PBEsol+DMFT run on SrNiCuSi (#160) finished: Sommerfeld coefficient γ = 4.956 mJ/(mol K²)
r2SCAN+rVV10 run on Ca₂RhGa (#160) finished: ΔE_hull = 62 meV/atom, crystal binding energy relative to isolated atoms = 3.83 eV/atom, D(EF) = 0.65 per eV per atom, unrenormalized Sommerfeld coefficient γ0 = 6.12 mJ/(mol K²), crystallographic density Dx = 3.74 g/cm^3
r²SCAN run on LaYCo (#71) finished: crystal binding energy relative to isolated atoms = 4.26 eV/atom, D(EF) = 0.71 per eV per atom, unrenormalized Sommerfeld coefficient γ0 = 5.01 mJ/(mol K²)
PBEsol+DMFT run on Zr₈FeCoZn₂ (#139) finished: Sommerfeld coefficient γ = 36.80 mJ/(mol K²)
r²SCAN run on Sc₃HfTi₂N₆ (#12) finished: ΔE_hull = 28 meV/atom, crystal binding energy relative to isolated atoms = 6.79 eV/atom, D(EF) = 0.31 per eV per atom, unrenormalized Sommerfeld coefficient γ0 = 8.8 mJ/(mol K²), crystallographic density Dx = 6.36 g/cm^3, ΔEf with SOC = -2.074 eV/atom
PBEsol run on RhB (#187) finished: entropy at 298.15 K = 39.36 J/(mol K)
PBEsol+DMFT run on MgMo₂O₄ (#227) finished: Sommerfeld coefficient γ = 4.522 mJ/(mol K²)
r²SCAN run on Y₂Au₄InGa₃ (#115) finished: ΔE_hull = 29 meV/atom, crystal binding energy relative to isolated atoms = 3.93 eV/atom, D(EF) = 0.43 per eV per atom, unrenormalized Sommerfeld coefficient γ0 = 10.2 mJ/(mol K²), crystallographic density Dx = 10.52 g/cm^3, ΔEf with SOC = -0.670 eV/atom
r²SCAN run on LiAcNp2N4 (Cmcm) finished: ΔE_hull = 0.0 meV/atom, crystal binding energy relative to isolated atoms = 5.56 eV/atom, D(EF) = 0.10 per eV per atom, unrenormalized Sommerfeld coefficient γ0 = 1.84 mJ/(mol K²), crystallographic density Dx = 10.64 g/cm^3, ΔEf with SOC = -1.451 eV/atom
r2SCAN+U run on NiGeF₆ (#148) finished: CV at 50 K = 22.4 J/(mol K), CV at 100 K = 67.2 J/(mol K), CV at 200 K = 128.8 J/(mol K), CV at 298 K = 158.4 J/(mol K), CV at 600 K = 187.2 J/(mol K), CV at 1000 K = 195.2 J/(mol K)
r²SCAN run on ScFeCoSi2 (I-4m2) finished: ΔE_hull = 51 meV/atom, crystal binding energy relative to isolated atoms = 5.14 eV/atom, D(EF) = 0.43 per eV per atom, unrenormalized Sommerfeld coefficient γ0 = 5.05 mJ/(mol K²), crystallographic density Dx = 5.29 g/cm^3
r²SCAN run on Zr₂NiCu₃Si₄ (#115) finished: ΔE_hull = 0.0 meV/atom, crystal binding energy relative to isolated atoms = 5.25 eV/atom, D(EF) = 0.24 per eV per atom, unrenormalized Sommerfeld coefficient γ0 = 5.6 mJ/(mol K²), crystallographic density Dx = 6.43 g/cm^3
r²SCAN run on Hf₂Ni₂Ir₄B (#139) finished: ΔE_hull = 0.0 meV/atom, crystal binding energy relative to isolated atoms = 7.10 eV/atom, D(EF) = 0.41 per eV per atom, unrenormalized Sommerfeld coefficient γ0 = 8.64 mJ/(mol K²), crystallographic density Dx = 16.82 g/cm^3, ΔEf with SOC = -0.788 eV/atom
r2SCAN+rVV10 run on Sc₂PTe₂ (#166) finished: ΔE_hull = 125 meV/atom, crystal binding energy relative to isolated atoms = 4.69 eV/atom, D(EF) = 0.47 per eV per atom, unrenormalized Sommerfeld coefficient γ0 = 5.55 mJ/(mol K²), crystallographic density Dx = 4.94 g/cm^3, ΔEf with SOC = -1.297 eV/atom
r2SCAN+rVV10 run on amorphous Si-La-O-N (cation ratio Si:La = 65:35, N/(N+O) = 0.65) (remark: a learned potential made the glass) finished: S_vib at room temperature = 1.96 k_B per atom, zero-point vibrational energy = 90.0 meV/atom
r2SCAN+rVV10, harmonic run on Cs₂Sb₃Te₆ (#12) finished: band-edge frequency ratio f_upper/f_lower of the first phononic bandgap calculated with r2SCAN (1 if no gap exists) = 1, ZPVE (r²SCAN) = 15.0 meV/atom, vibrational entropy S_vib at 298 K (r2SCAN) = 566 J/(mol K)
r²SCAN run on NASICON-type AgZr₂(PO₄)₃ finished: CV at 50 K = 67 J/(mol K), CV at 100 K = 140 J/(mol K), CV at 200 K = 239 J/(mol K), CV at 298 K = 301 J/(mol K), CV at 600 K = 391 J/(mol K), CV at 1000 K = 425 J/(mol K)
r²SCAN run on Pt2TaGa (P4/mmm) finished: ΔE_hull = 141 meV/atom, crystal binding energy relative to isolated atoms = 6.14 eV/atom, D(EF) = 0.74 per eV per atom, unrenormalized Sommerfeld coefficient γ0 = 7.04 mJ/(mol K²), crystallographic density Dx = 17.22 g/cm^3, ΔEf with SOC = -0.581 eV/atom
r2SCAN+rVV10 run on La2PdI2 (R-3m) finished: ΔE_hull = 44 meV/atom, crystal binding energy relative to isolated atoms = 4.44 eV/atom, D(EF) = 0.19 per eV per atom, unrenormalized Sommerfeld coefficient γ0 = 2.30 mJ/(mol K²), crystallographic density Dx = 5.98 g/cm^3, ΔEf with SOC = -1.268 eV/atom
r²SCAN run on Mg3NiPd2 (P-3m1) finished: ΔE_hull = 40 meV/atom, crystal binding energy relative to isolated atoms = 3.49 eV/atom, D(EF) = 0.45 per eV per atom, unrenormalized Sommerfeld coefficient γ0 = 6.36 mJ/(mol K²), crystallographic density Dx = 6.32 g/cm^3
r²SCAN run on CaPdPt₃B (#191) finished: ΔE_hull = 0.0 meV/atom, crystal binding energy relative to isolated atoms = 5.62 eV/atom, D(EF) = 0.40 per eV per atom, unrenormalized Sommerfeld coefficient γ0 = 5.70 mJ/(mol K²), crystallographic density Dx = 12.69 g/cm^3, ΔEf with SOC = -0.695 eV/atom
PBEsol+DMFT run on CaRuCoAs2 (I-4m2) finished: Sommerfeld coefficient γ = 6.930 mJ/(mol K²)
r²SCAN run on Ca₃Ir₂Ge₂ (#57) finished: ΔE_hull = 0.0 meV/atom, crystal binding energy relative to isolated atoms = 4.80 eV/atom, D(EF) = 0.32 per eV per atom, unrenormalized Sommerfeld coefficient γ0 = 5.32 mJ/(mol K²), crystallographic density Dx = 7.16 g/cm^3, ΔEf with SOC = -0.753 eV/atom
r²SCAN run on Sr2Pd3Si2 (C2/m) finished: ΔE_hull = 76 meV/atom, crystal binding energy relative to isolated atoms = 4.32 eV/atom, D(EF) = 0.23 per eV per atom, unrenormalized Sommerfeld coefficient γ0 = 3.78 mJ/(mol K²), crystallographic density Dx = 6.16 g/cm^3
r2SCAN+rVV10 run on In₄As₃P (#25) finished: CV at 50 K = 69.6 J/(mol K), CV at 100 K = 128.0 J/(mol K), CV at 200 K = 174.4 J/(mol K), CV at 298 K = 187.2 J/(mol K), CV at 600 K = 196.0 J/(mol K), CV at 1000 K = 198.4 J/(mol K)
r2SCAN+U, harmonic run on Ni₄(PO₄)₃ (#122) finished: vibrational contribution to the entropy at T = 298 K from r2SCAN with a Hubbard U correction = 289 J/(mol K), min ωph(q) over cell-doubling q (r2SCAN+U, < 0 if imaginary) = 64 cm^-1, high-to-low edge ratio of the lowest vibrational band gap in r2SCAN with a Hubbard U correction (1 if no gap exists) = 1.05, highest zone-centre mode frequency from r²SCAN+U, neglecting LO–TO splitting = 1051 cm^-1, lowest phonon frequency ω_min in r2SCAN+U (negative if imaginary, otherwise set to 0) = 0 cm^-1, minimum Γ-point optical phonon frequency using r2SCAN with a Hubbard U correction (imaginary modes negative) = 71 cm^-1
r²SCAN run on LaMg₄Pt₂ (#136) finished: ΔE_hull = 11 meV/atom, crystal binding energy relative to isolated atoms = 3.92 eV/atom, D(EF) = 0.49 per eV per atom, unrenormalized Sommerfeld coefficient γ0 = 8.05 mJ/(mol K²), crystallographic density Dx = 7.11 g/cm^3, ΔEf with SOC = -0.736 eV/atom
r2SCAN+rVV10, harmonic run on CsMgI3 (P63/mmc) finished: band-edge frequency ratio f_upper/f_lower of the first phononic bandgap calculated with r2SCAN (1 if no gap exists) = 1.35, ZPVE (r²SCAN) = 16.5 meV/atom, vibrational entropy S_vib at 298 K (r2SCAN) = 262.0 J/(mol K)
PBEsol+DMFT run on Ti₂Sn (#139), [001]–[100] shear strain: +3.6% finished: Sommerfeld coefficient γ = 9.900 mJ/(mol K²)
PBEsol+DMFT run on CoNi3Cu4 (Cmm2) finished: Sommerfeld coefficient γ = 95.12 mJ/(mol K²)
r²SCAN run on Y2Cr4Zn3C3 (C2/c) finished: ΔE_hull = 14 meV/atom, crystal binding energy relative to isolated atoms = 4.37 eV/atom, D(EF) = 0.38 per eV per atom, unrenormalized Sommerfeld coefficient γ0 = 10.8 mJ/(mol K²), crystallographic density Dx = 6.27 g/cm^3
r2SCAN+DMFT at 600 K with a fixed double counting run on alpha-Ta₅Si₃ finished: smaller of the magnetic-ion shares of the valence and conduction band edge states in DMFT, taken as 0 when no gap exists or a wide band sets it = 0.00 %, electronic heat capacity coefficient by DMFT = 6.08 mJ/(mol K²)